Compound & Symmetry & Functional & Result \\
\hline
monoclinic Au$_{2}$Sr$_{3}$P$_{4}$ & C2/m & r2SCAN & strontium 4d density of states at the Fermi energy per eV per strontium atom 0.51; gold 5d density of states at the Fermi energy per eV per gold atom 0.057; phosphorus 3p density of states at the Fermi energy per eV per phosphorus atom 0.17 \\
monoclinic GaRuCa$_{4}$ & C2/c & r2SCAN & calcium 3d density of states at the Fermi energy per eV per calcium atom 0.20; ruthenium 4d density of states at the Fermi energy per eV per ruthenium atom 0.56; gallium 4s density of states at the Fermi energy per eV per gallium atom 0.014; gallium 4p density of states at the Fermi energy per eV per gallium atom 0.48 \\
Ti6MoAl3 & P21/m & r2SCAN & titanium 3d density of states at the Fermi energy per eV per titanium atom 0.86; molybdenum 4d density of states at the Fermi energy per eV per molybdenum atom 0.28; aluminum 3p density of states at the Fermi energy per eV per aluminum atom 0.17 \\
trigonal In$_{2}$CrV$_{3}$C$_{2}$ & P3m1 & r2SCAN & vanadium 3d density of states at the Fermi energy per eV per vanadium atom 0.78; chromium 3d density of states at the Fermi energy per eV per chromium atom 0.34; indium 5s density of states at the Fermi energy per eV per indium atom 0.013; indium 5p density of states at the Fermi energy per eV per indium atom 0.13; carbon 2p density of states at the Fermi energy per eV per carbon atom 0.044 \\
hexagonal Al$_{6}$Pt$_{4}$La & P$\bar{6}$m2 & r2SCAN & lanthanum 5d density of states at the Fermi energy per eV per lanthanum atom 0.59; lanthanum 4f density of states at the Fermi energy per eV per lanthanum atom 0.092; platinum 5d density of states at the Fermi energy per eV per platinum atom 0.19; aluminum 3p density of states at the Fermi energy per eV per aluminum atom 0.32 \\
monoclinic Ir$_{3}$CoBa$_{2}$O$_{12}$ & C2/m & r²SCAN+U & barium 5d density of states at the Fermi energy per eV per barium atom 0.078; cobalt 3d density of states at the Fermi energy per eV per cobalt atom 0.22; iridium 5d density of states at the Fermi energy per eV per iridium atom 1.21; oxygen 2p density of states at the Fermi energy per eV per oxygen atom 0.31 \\
cubic CdRhDy$_{4}$ & F$\bar{4}$3m & r2SCAN & dysprosium 5d density of states at the Fermi energy per eV per dysprosium atom 0.87; rhodium 4d density of states at the Fermi energy per eV per rhodium atom 0.16; cadmium 4d density of states at the Fermi energy per eV per cadmium atom 0.016 \\
hexagonal Ga$_{3}$RhRu$_{2}$Sc$_{3}$ & P$\bar{6}$2m & r2SCAN & scandium 3d density of states at the Fermi energy per eV per scandium atom 0.59; ruthenium 4d density of states at the Fermi energy per eV per ruthenium atom 0.58; rhodium 4d density of states at the Fermi energy per eV per rhodium atom 0.39; gallium 4s density of states at the Fermi energy per eV per gallium atom 0.041; gallium 4p density of states at the Fermi energy per eV per gallium atom 0.51 \\
orthorhombic PtIrVNb & Pmmm & r2SCAN & niobium 4d density of states at the Fermi energy per eV per niobium atom 0.64; vanadium 3d density of states at the Fermi energy per eV per vanadium atom 0.98; iridium 5d density of states at the Fermi energy per eV per iridium atom 0.27; platinum 5d density of states at the Fermi energy per eV per platinum atom 0.19 \\
hexagonal In$_{3}$Co$_{2}$La$_{3}$ & P$\bar{6}$2m & r2SCAN & lanthanum 5d density of states at the Fermi energy per eV per lanthanum atom 0.50; lanthanum 4f density of states at the Fermi energy per eV per lanthanum atom 0.069; cobalt 3d density of states at the Fermi energy per eV per cobalt atom 0.30; indium 5s density of states at the Fermi energy per eV per indium atom 0.019; indium 5p density of states at the Fermi energy per eV per indium atom 0.44 \\
hexagonal IrTi$_{6}$P$_{2}$ & P$\bar{6}$2m & r2SCAN & titanium 3d density of states at the Fermi energy per eV per titanium atom 0.95; iridium 5d density of states at the Fermi energy per eV per iridium atom 0.27; phosphorus 3p density of states at the Fermi energy per eV per phosphorus atom 0.055 \\
tetragonal AgCu$_{2}$La$_{3}$ & P4/mmm & r2SCAN & lanthanum 5d density of states at the Fermi energy per eV per lanthanum atom 0.95; lanthanum 4f density of states at the Fermi energy per eV per lanthanum atom 0.12; copper 3d density of states at the Fermi energy per eV per copper atom 0.12; silver 4d density of states at the Fermi energy per eV per silver atom 0.060 \\
tetragonal PtMg & P4/mmm & r2SCAN & platinum 5d density of states at the Fermi energy per eV per platinum atom 0.10 \\
orthorhombic Ir$_{3}$Y$_{2}$Si$_{5}$ & Ibam & r2SCAN & yttrium 4d density of states at the Fermi energy per eV per yttrium atom 0.40; iridium 5d density of states at the Fermi energy per eV per iridium atom 0.29; silicon 3p density of states at the Fermi energy per eV per silicon atom 0.22 \\
Ni2SbSe2 & P63/mmc & r²SCAN+rVV10 & nickel 3d density of states at the Fermi energy per eV per nickel atom 0.39; antimony 5s density of states at the Fermi energy per eV per antimony atom 0.017; antimony 5p density of states at the Fermi energy per eV per antimony atom 0.14; selenium 4p density of states at the Fermi energy per eV per selenium atom 0.48 \\
orthorhombic ZnLa$_{2}$P & Cmcm & r²SCAN+rVV10 & lanthanum 5d density of states at the Fermi energy per eV per lanthanum atom 1.04; lanthanum 4f density of states at the Fermi energy per eV per lanthanum atom 0.080; zinc 3d density of states at the Fermi energy per eV per zinc atom 0.013; phosphorus 3p density of states at the Fermi energy per eV per phosphorus atom 0.097 \\